First-principles data

r2SCAN predicts that BaSr3Au4Si4 (space group C2/m) has a volume of the unit cell of 606.7 Å³, a number of formula units Z of 2 and a volume per atom of 25.28 Å³.

PBEsol gives PuAl3 (space group R-3m) (remark: not the ground state) a unit cell volume (hexagonal axes, Z = 9) of 674.4 Å³ and a volume per atom of 18.73 Å³.

r2SCAN gives Ca4Mg4Fe3H22 (space group P-43m) a unit-cell volume (Z = 1) of 292.1 Å³.

r2SCAN predicts that PuNi2Si2 (space group I4/mmm) has a cell volume V (Z = 2) of 150.0 Å³.

PET-OMat-S (machine-learned potential) gives La2CoGa8 (space group P4/mmm) a unit cell volume of 222.5 Å³ and a number of formula units Z of 1.

PBEsol gives Co4Pd (space group Immm) a unit-cell volume of 113.8 Å³ and a number of formula units Z of 2.

HSE12s+SOC gives CaLaTi2O6 (space group R32) a conventional cell volume (hexagonal axes) of 345.5 Å³ and a number of atoms in the cell of 30.

PBEsol gives VNi3Si2 (space group P-6m2) a volume of the conventional unit cell of 68.35 Å³ and a number of formula units Z of 1.

HSE06 predicts that SnPbMg2SeTe3 (space group Pm) has a unit cell volume of 267.2 Å³, a number of atoms in the cell of 8 and a volume per atom of 33.40 Å³.

r2SCAN gives NbCuAg (space group P-6m2) a unit cell volume of 46.05 Å³ and a number of atoms in the cell of 3.

PBEsol gives Sn2Ge (space group Fm-3m) a volume of the conventional unit cell (12 atoms) of 323.2 Å³.

r2SCAN gives PbHg3Te4 (space group Amm2) a cell volume (16 atoms) of 617.7 Å³ and a volume per atom of 38.61 Å³.

r2SCAN gives SrMgZn3 (space group I-4m2) a cell volume of 217.9 Å³ and a number of formula units Z of 2.

r2SCAN gives YRh4Ga2 (space group Pnma) a cell volume V (28 atoms) of 435.7 Å³ and a volume per atom of 15.56 Å³.

r2SCAN+rVV10 predicts that Na2Ti3S6 (space group R-3) has a unit-cell volume (hexagonal axes) of 641.5 Å³ and a number of formula units Z of 3.

r2SCAN predicts that Ti2Os4GaAs (space group P4/mmm) has a unit cell volume (8 atoms) of 113.0 Å³ and a volume per atom of 14.13 Å³.

r2SCAN+D4 predicts that GaP has a cell volume (Z = 4) of 160.2 Å³.

r2SCAN gives Cr3Zn2C (space group P4_132) a unit cell volume of 289.4 Å³ and a number of atoms in the cell of 24.

PET-OMat-S (machine-learned potential) gives Ba3HfZr2P6 (space group C2/m) a cell volume of 599.5 Å³ and a number of formula units Z of 2.

r2SCAN predicts that rhombohedral perovskite KNbO3 has a volume of the unit cell (hexagonal axes) of 195.2 Å³ and a number of atoms in the cell of 15.

PET-OMat-S (machine-learned potential) gives CuPt-ordered In0.5Al0.5P (space group R3m) a cell volume (hexagonal axes, 12 atoms) of 282.0 Å³.

HSE06+D3 gives C20H16Br2 (space group P-1) a unit cell volume of 405.0 Å³ and a number of formula units Z of 1.

r2SCAN+rVV10 gives Nb2Cr3Mo (space group R-3m) a unit cell volume (hexagonal axes) of 261.4 Å³, a number of atoms in the cell of 18 and a volume per atom of 14.52 Å³.

HSE06 gives Sn3PbS8 (space group R-3) a conventional cell volume (hexagonal axes, Z = 3) of 961.9 Å³.